La₃SrZn₂ in P4/mmm, #123
functional: DFT-r2SCAN
volume of the conventional unit cell: 198.4 Å³
number of formula units Z: 1

PSiF7 in P-1
functional: DFT (LDA)
unit cell volume (Z = 2): 219.4 Å³

NbO₆ScSr₂ in C2/m, #12
functional: DFT-HSE06
unit cell volume: 261.4 Å³
number of atoms in the cell: 20

B₅₀C₂Mg in P222, #16
functional: DFT-r2SCAN
unit cell volume: 390.6 Å³
number of atoms in the cell: 53

AuKLa₂O₅ in P4/mbm, #127
functional: DFT-r2SCAN
unit cell volume: 286.6 Å³
number of atoms in the cell: 18

AlInP₂ in F4̄3m, #216
functional: DFT-PBE
volume of the conventional unit cell: 1505 Å³
number of formula units Z: 16
volume per atom: 23.52 Å³

corundum-type indium oxide
functional: PET-OMAD-S (machine-learned potential)
cell volume (hexagonal axes): 383.5 Å³
number of atoms in the cell: 30

InO₃Sc in R3c, #161
functional: DFT-PBE
unit-cell volume (hexagonal axes): 377.2 Å³
number of atoms in the cell: 30

γ-silicon nitride in Fd3̄m, #227
functional: DFT-PBEsol
unit-cell volume (Z = 8): 464.9 Å³

Cd₃Pd₂PtRa₃ in P6̄2m, #189
functional: DFT-r2SCAN
unit-cell volume (Z = 1): 257.2 Å³
volume per atom: 28.58 Å³

CdHg3S3Te in Pmn21
functional: HISS
unit cell volume: 438.9 Å³
number of atoms in the cell: 16

MgNiPCl in I-4m2
functional: RPBE
cell volume (Z = 4): 295.2 Å³
volume per atom: 18.45 Å³

Mg3Au in P63/mmc
functional: EAM (force field)
unit cell volume: 181.7 Å³
number of atoms in the cell: 8

LuPd2Sn in Fm-3m
functional: rev-vdW-DF2
conventional cell volume (Z = 4): 303.7 Å³
volume per atom: 18.98 Å³

WMoS2Se2 in P3m1
functional: PBE+D3(BJ)
volume of the unit cell (6 atoms): 110.7 Å³
volume per atom: 18.45 Å³

ClCs₄GeI₁₁Sn in Cm, #8
functional: PET-OMAD-S (machine-learned potential)
cell volume V: 1472 Å³
number of atoms in the cell: 36

YPaO4 in P4/mmm
functional: DFT-r2SCAN
unit-cell volume (Z = 1): 77.10 Å³
volume per atom: 12.85 Å³

Cs2NaGaF6 in Fm-3m
functional: PBE0
volume of the conventional unit cell (40 atoms): 670.0 Å³

LiAlCl₄ (lithium tetrachloroaluminate) in I4₁/a, #88
functional: r²SCAN+rVV10
cell volume V (Z = 4): 580.3 Å³
volume per atom: 24.18 Å³

HfPtPdAg in I-4m2
functional: AM05
unit cell volume (8 atoms): 128.3 Å³
volume per atom: 16.03 Å³

Bi₂Ca₃Te₆ in P2/m, #10
functional: r²SCAN+rVV10
volume of the unit cell (11 atoms): 379.7 Å³

antiperovskite Co3SnC in Pm-3m
functional: DFT-r2SCAN
remark: doubtful
volume of the unit cell: 56.04 Å³
number of atoms in the cell: 5

InRbS₄Y₂ in P6̄m2, #187
functional: DFT (LDA)
unit cell volume: 196.0 Å³
number of atoms in the cell: 8

MnO₄Ti in P4̄2₁m, #113
functional: r²SCAN+U
unit-cell volume (Z = 2): 118.3 Å³
volume per atom: 9.860 Å³

CoNi₃Pd₂ in P3m1, #156
functional: MACE-MPA-0 (machine-learned potential)
unit-cell volume (Z = 1): 75.96 Å³

C₃Ca₂₀O₄₂Si₈ in P1, #1
functional: DFT-r2SCAN
unit cell volume (73 atoms): 970.2 Å³

Ag₂BeSeSiTe₃ in P1, #1
functional: DFT-PBEsol
volume of the conventional unit cell (8 atoms): 206.2 Å³

ordered AlP₀.₅As₀.₅ in P3m1, #156
functional: DFT (LDA)
unit cell volume: 253.7 Å³
number of atoms in the cell: 12

Ca₂GaPt₂ in Immm, #71
functional: DFT-r2SCAN
cell volume (10 atoms): 211.1 Å³
volume per atom: 21.11 Å³

CaSnPbTe3 in Imm2
functional: DFT-r2SCAN
volume of the conventional unit cell (Z = 2): 401.9 Å³

As₃IZn₂ in C2/c, #15
functional: DFT-PBE
conventional cell volume (Z = 4): 582.8 Å³

Al₂BaO₆Pb in R3̄, #148
functional: r²SCAN+rVV10
unit cell volume (hexagonal axes): 442.0 Å³
number of formula units Z: 3